Calculations on InGa6Sb7 (R3) with HSE yield a volume of the conventional unit cell (hexagonal axes, Z = 3) of 1249 Å³ and a volume per atom of 29.73 Å³.

With r2SCAN+rVV10, we obtain for CaPdBi (F-43m) a cell volume (Z = 4) of 302.9 Å³ and a volume per atom of 25.24 Å³.

Calculations on ThRhAs (P-43m) with r²SCAN yield a unit cell volume (Z = 4) of 271.1 Å³.

Calculations on ScCuS2 (R3m) with r²SCAN yield a cell volume V (hexagonal axes, 12 atoms) of 222.3 Å³.

With r²SCAN, we obtain for Ni2RhCu6 (P-6m2) a cell volume of 105.6 Å³ and a number of atoms in the cell of 9.

Calculations on NaAu3ZrSe2S2 (Cmm2) with DFT-LDA yield a unit-cell volume of 427.1 Å³, a number of atoms in the cell of 18 and a volume per atom of 23.73 Å³.

With SevenNet-l3i5+D3(BJ) (machine-learned potential), we obtain for In2Ga2Se3Te (R3m) a cell volume (hexagonal axes) of 687.5 Å³ and a number of formula units Z of 3.

With GGA-PBEsol, we obtain for Ta3As2P (Imm2) a cell volume V of 397.3 Å³, a number of atoms in the cell of 24 and a volume per atom of 16.55 Å³.

Calculations on ZrNbHf2Si4 (Pmmm) with GGA-PBEsol yield a volume of the unit cell (8 atoms) of 133.7 Å³.

Calculations on CuSeS (P213) with r²SCAN yield a conventional cell volume (12 atoms) of 211.8 Å³.

With SevenNet-0 (machine-learned potential), we obtain for NiAg3Cu2Al8 (Pm) (remark: doubtful: it relaxed to a cell whose proportions differ from the given one's by over 8%) a unit cell volume of 219.3 Å³ and a number of formula units Z of 1.

With r²SCAN, we obtain for Cd3Zn5S6Te2 (P3m1) a unit-cell volume of 382.5 Å³, a number of formula units Z of 1 and a volume per atom of 23.90 Å³.

With r²SCAN, we obtain for LiIrAl2 (Fm-3m) a conventional cell volume of 217.2 Å³ and a number of formula units Z of 4.

With GGA-PBEsol, we obtain for TaAuAl (P63/mmc) a cell volume V (Z = 2) of 97.98 Å³.

Calculations on IrSeI (F-43m) with r2SCAN+D4 yield a unit cell volume of 1288 Å³ and a number of formula units Z of 16.

Calculations on Ga3AlBAs5 (R3m) with GFN1-xTB (tight binding) yield a volume of the conventional unit cell (hexagonal axes, Z = 3) of 639.2 Å³ and a volume per atom of 21.31 Å³.

With PET-MAD-S 1.6 (machine-learned potential), we obtain for Cs3Bi (P63/mmc) a volume of the conventional unit cell (Z = 2) of 427.3 Å³ and a volume per atom of 53.41 Å³.

Calculations on Ba2TiSnO6 (P4/mmm) with GGA-PBE yield a conventional cell volume of 139.1 Å³, a number of formula units Z of 1 and a volume per atom of 13.91 Å³.

With GGA-PBEsol, we obtain for CaMn4O8 (R-3m) a volume of the unit cell (hexagonal axes) of 452.8 Å³ and a number of formula units Z of 3.

With HSE12s, we obtain for Ni5Au3 (Cmmm) (remark: doubtful: the cell isn't fully relaxed) a unit cell volume of 232.1 Å³ and a number of formula units Z of 2.

With HSE, we obtain for BaCdAu2Zn (F222) a cell volume V (20 atoms) of 499.4 Å³.

With SevenNet-0 (machine-learned potential), we obtain for Li3MgMo2Pd18 (I4mm) a conventional cell volume of 727.3 Å³ and a number of atoms in the cell of 48.

Calculations on Ca2OsH6 (P-3m1) with r²SCAN yield a unit cell volume of 94.50 Å³ and a number of formula units Z of 1.

Calculations on B2 LiPd with r²SCAN yield a volume of the unit cell (Z = 1) of 25.92 Å³.

Calculations on Ti7NbC4 (R3m) with r2SCAN+SOC yield a cell volume (hexagonal axes, Z = 3) of 484.6 Å³ and a volume per atom of 13.46 Å³.

With MACE-MPA-0 (machine-learned potential), we obtain for FeCo3Ni12 (P4/mmm) a cell volume (Z = 1) of 176.2 Å³.

Calculations on Gd2Co3OsGe4 (P-4m2) with PBE+U yield a unit cell volume (10 atoms) of 168.3 Å³.

Calculations on Hf3ZrNi4Ge4 (Pm) with PET-OMat-S (machine-learned potential) yield a cell volume of 185.4 Å³ and a number of formula units Z of 1.

Calculations on Mo2STe3 (P3m1) with rev-vdW-DF2 yield a unit cell volume of 139.3 Å³, a number of atoms in the cell of 6 and a volume per atom of 23.22 Å³.

With optB88-vdW, we obtain for D019 WIr3 (P63/mmc) a volume of the unit cell of 118.5 Å³, a number of atoms in the cell of 8 and a volume per atom of 14.81 Å³.

With r²SCAN, we obtain for ScCr2Co (P4mm) a unit cell volume (Z = 8) of 459.2 Å³.

With r2SCAN+rVV10, we obtain for CsGdZnTeSe2 (Cmcm) a volume of the unit cell (24 atoms) of 799.9 Å³ and a volume per atom of 33.33 Å³.